Calculated properties

| crystal | space group | method | result |
|---|---|---|---|
| Sc$_3$NiPd$_2$ | P4/mmm | r²SCAN | TCR at 300 K 0.35 % per K; specific electrical resistance at 77 K 2.3 μΩ-cm; electrical resistivity ρ at 300 K of a 8 nm wire oriented along the most favourable of the three axes 16 μΩ-cm; current-weighted average electron MFP ⟨ℓ⟩ at 300 K 7.8 nm; Drude scattering time τ at 300 K 11 fs; Wiedemann–Franz estimate of κ$_e$ at T = 300 K 63 W/m·K |
| K$_2$GeSe$_2$S | C2/m | r2SCAN+rVV10 shifted to the HSE06 gap | n(0) 2.04; ε$_∞$ 4.18; optical constant n at 589 nm 2.13; long-wavelength refractive-index anisotropy 0.187; 589 nm birefringence 0.225; V-number 15 |